According to Eliashberg theory (on r2SCAN's linear response, with PBEsol's spin-orbit correction), face-centered cubic elemental lead (spin-orbit: if heavy) has a r2SCAN superconducting transition temperature from isotropic Eliashberg theory including any spin-orbit correction of 8.6 K, an anisotropic Migdal–Eliashberg critical temperature T_c (r²SCAN, SOC-corrected where applicable) of 8.8 K, an electron-phonon coupling parameter λ_el-ph of 2.41, an ω_ln of 4.15 meV, a Sommerfeld constant from r2SCAN with any spin-orbit coupling correction included of 4.22 mJ/(mol K²) and a clean-limit λ_L (r2SCAN, SOC-corrected where applicable) of 42 nm. As measured, it has an electron–phonon coupling constant of 1.55 (approximate) and a Sommerfeld coefficient of 3.1 mJ/(mol K²) (α, A1).
At the Eliashberg theory (on r2SCAN's linear response, with PBEsol's spin-orbit correction) level, face-centered cubic platinum (spin-orbit: if heavy) shows a r2SCAN superconducting transition temperature from isotropic Eliashberg theory including any spin-orbit correction of 1.4 K, an anisotropic Migdal–Eliashberg critical temperature T_c (r²SCAN, SOC-corrected where applicable) of 2.0 K, an EPC constant λ (r2SCAN, SOC-corrected where applicable) of 0.58, an α²F-weighted log-average phonon energy from r2SCAN, including any correction for SOC of 10.2 meV, a Sommerfeld constant from r2SCAN with any spin-orbit coupling correction included of 6.35 mJ/(mol K²) and a clean-limit λ_L (r2SCAN, SOC-corrected where applicable) of 33 nm. Measurements on it find a Sommerfeld coefficient of 6.8 mJ/(mol K²) (low-temperature calorimetry).